Simulation summary

[DFT-PBEsol] PtNiNb (Pmmn): unit cell volume = 170.1 Å³, number of atoms in the cell = 12
[DFT-r2SCAN] TaBiPb2O6 (R-3): unit cell volume (hexagonal axes) = 452.4 Å³, number of atoms in the cell = 30, volume per atom = 15.08 Å³
[DFT-PBEsol] CdPbS2 (I-42d): unit cell volume = 411.2 Å³, number of atoms in the cell = 16, volume per atom = 25.70 Å³
[mBEEF] Pd3Mg7 (Im-3m): unit cell volume (Z = 4) = 785.8 Å³
[PET-OMat-S (machine-learned potential)] Al3Ga2N5 (I4/mmm): unit cell volume = 179.0 Å³, number of formula units Z = 2
[GFN1-xTB (tight binding)] SnSi5 (Imm2): unit cell volume (Z = 2) = 279.1 Å³
[DFT-r2SCAN] TiVNi4Zn2Sb4 (P-42m): unit cell volume = 204.5 Å³, number of atoms in the cell = 12
[DFT-r2SCAN] Pb2Nb3N (I4/mmm): unit cell volume = 248.3 Å³, number of formula units Z = 2
[DFT-r2SCAN] Al3GaPt4Ca2 (P-4m2): unit cell volume = 187.0 Å³, number of formula units Z = 1
[DFT-r2SCAN] Ir3Si2 (P-6m2): unit cell volume (Z = 1) = 74.95 Å³
[BEEF-vdW] Al3Ni2Er (P6/mmm): unit cell volume = 285.7 Å³, number of atoms in the cell = 18
[r2SCAN+U+rVV10] YInVCl6 (P-31c): unit cell volume = 522.0 Å³, number of formula units Z = 2